DFT results

Within r²SCAN-L, La<sub>2</sub>Si<sub>3</sub> (space group Imm2, no. 44) is found to have a unit cell volume of 249.5 Å³ and a number of formula units Z of 2.

BiPdCs<sub>2</sub>As (space group Amm2, no. 38) was studied in LDA, where its unit cell volume (Z = 4) equals 686.9 Å³.

rock salt indium arsenide was studied in PET-OMAD-S (machine-learned potential), where its cell volume V equals 180.9 Å³ and its number of formula units Z equals 4.

GeTeSe (space group P1) was studied in r²SCAN+rVV10, where its cell volume equals 185.6 Å³, its number of atoms in the cell equals 6 and its volume per atom equals 30.94 Å³.

NbInO<sub>3</sub> (space group P2<sub>1</sub>/c, no. 14) was studied in r2SCAN, where its volume of the conventional unit cell (20 atoms) equals 295.8 Å³ and its volume per atom equals 14.79 Å³.

Fe8SbAs2P (space group Imm2) was studied in SevenNet-l3i5 (machine-learned potential), where its volume of the unit cell equals 313.5 Å³, its number of atoms in the cell equals 24 and its volume per atom equals 13.06 Å³.

VWNbC<sub>3</sub> (space group Amm2, no. 38) was studied in PET-MAD-S 1.6 (machine-learned potential), where its unit-cell volume (12 atoms) equals 125.8 Å³.

Within GFN1-xTB (tight binding), Ga<sub>3</sub>Al<sub>2</sub>BP<sub>6</sub> (space group Pmm2, no. 25) is found to have a cell volume of 243.4 Å³ and a number of atoms in the cell of 12.

Within HSE12s, scheelite-type lutetium orthovanadate (space group I4<sub>1</sub>/a, no. 88) is found to have a cell volume of 269.8 Å³, a number of atoms in the cell of 24 and a volume per atom of 11.24 Å³.

Within HSE06, AgRh<sub>2</sub>Sc (space group P4/mmm, no. 123) is found to have a volume of the unit cell of 62.61 Å³ and a number of formula units Z of 1.

W<sub>3</sub>NbSe<sub>7</sub>Te (space group P3m1, no. 156) was studied in HSE06+D3(BJ), where its volume of the conventional unit cell equals 236.4 Å³ and its number of atoms in the cell equals 12.

Within r²SCANh, NiZn<sub>16</sub>Tl<sub>15</sub>Li<sub>16</sub>S<sub>32</sub> (space group P1, no. 1) is found to have a volume of the conventional unit cell (80 atoms) of 1669 Å³.

Within HSE06, In<sub>2</sub>GeS (space group I-42d, no. 122) is found to have a volume of the conventional unit cell of 446.0 Å³ and a number of formula units Z of 4.

Ca<sub>2</sub>BiO<sub>6</sub>As (space group Cmc2<sub>1</sub>, no. 36) was studied in r2SCAN, where its volume of the unit cell equals 587.6 Å³ and its number of atoms in the cell equals 40.

Within r2SCAN, Pd4CuSb2 (space group P4/mmm) is found to have a cell volume V (7 atoms) of 121.5 Å³.

La<sub>2</sub>TeS (space group R-3m, no. 166) was studied in r2SCAN, where its volume of the unit cell (hexagonal axes) equals 355.9 Å³, its number of formula units Z equals 3 and its volume per atom equals 29.66 Å³.

Within SevenNet-0 (machine-learned potential), WCo<sub>2</sub>Si<sub>6</sub> (space group C222, no. 21) is found to have a conventional cell volume of 240.4 Å³ and a number of formula units Z of 2.

SnHgPb<sub>2</sub>TeSe<sub>3</sub> (space group Pm, no. 6) was studied in PBEsol, where its cell volume V (8 atoms) equals 222.4 Å³.

Al<sub>5</sub>P<sub>3</sub>NSb (space group R3m, no. 160) was studied in BLYP, where its unit cell volume (hexagonal axes, Z = 3) equals 632.1 Å³ and its volume per atom equals 21.07 Å³.

Within r2SCAN, Ni2GaS3 (space group Cc) is found to have a unit cell volume of 406.5 Å³ and a number of atoms in the cell of 24.

Au<sub>3</sub>Ba<sub>4</sub> (space group C2/m, no. 12) was studied in PET-OMat-S (machine-learned potential), where its unit cell volume (14 atoms) equals 611.1 Å³ and its volume per atom equals 43.65 Å³.

Ta3TiGe2Si6 (space group C2) was studied in PET-OMat-S (machine-learned potential), where its unit-cell volume equals 360.5 Å³, its number of formula units Z equals 2 and its volume per atom equals 15.02 Å³.

Within r²SCAN+U, CuSO<sub>4</sub> (copper sulfate) (space group P-1, no. 2) is found to have a volume of the conventional unit cell of 149.0 Å³ and a number of formula units Z of 2.

Within PET-MAD-S 1.6 (machine-learned potential), ZrAg<sub>2</sub>Cl<sub>6</sub> (space group R-3, no. 148) is found to have a unit-cell volume (hexagonal axes) of 688.7 Å³ and a number of formula units Z of 3.

Within GFN1-xTB (tight binding), Sn (space group I4/mmm) is found to have a volume of the conventional unit cell (8 atoms) of 289.8 Å³.

PdNbTaS<sub>6</sub> (space group Cm, no. 8) was studied in r²SCAN+D3(BJ), where its conventional cell volume (18 atoms) equals 347.8 Å³.

Within r2SCAN, Zn<sub>3</sub>Pd<sub>5</sub>Ba<sub>4</sub> (space group Amm2, no. 38) is found to have a unit-cell volume of 545.0 Å³ and a number of formula units Z of 2.

Within r2SCAN, HfScC<sub>2</sub> (space group R-3m, no. 166) is found to have a unit cell volume (hexagonal axes, Z = 3) of 151.6 Å³.

SnGeSi<sub>4</sub>O<sub>12</sub> (space group C2, no. 5) was studied in rigid-ion Morse (force field), where its cell volume (Z = 2) equals 513.9 Å³ and its volume per atom equals 14.28 Å³.

Within PBE, YNbO4 (space group P-4m2) is found to have a volume of the conventional unit cell of 69.83 Å³ and a number of atoms in the cell of 6.

Within r²SCAN+rVV10, Cs2Ra2O3 (space group P21/c) is found to have a unit cell volume (14 atoms) of 401.0 Å³.

PtNiRu<sub>6</sub>W<sub>4</sub> (space group P1, no. 1) was studied in PBEsol, where its unit cell volume (12 atoms) equals 169.4 Å³.